Simulation summary

Co2NpGe2 (space group I4/mmm, No. 139) was studied in r2SCAN meta-GGA, where its largest local spin moment inside an integration sphere equals 3.63 μ_B. Zr2MgSc5 (space group P-1, No. 2) was studied in r2SCAN meta-GGA, where its largest local spin moment inside an integration sphere equals 0.34 μ_B. CrF5 (chromium pentafluoride) (space group P212121, No. 19) was studied in r²SCAN+U+rVV10, where its largest local spin moment inside an integration sphere equals 0.84 μ_B, its average spin splitting in the highest 1 eV of occupied states equals 0.000 eV, its mean spin splitting ⟨ΔEs⟩ of the empty bands (lowest 1 eV) equals 0.00 eV and its total energy of the lowest non-AM ordering minus that of the lowest AM ordering equals 0.7 meV per magnetic atom. Within r²SCAN+U+rVV10, MnBaO2I (space group Cmcm, No. 63) is found to have a largest local spin moment inside an integration sphere of 3.24 μ_B.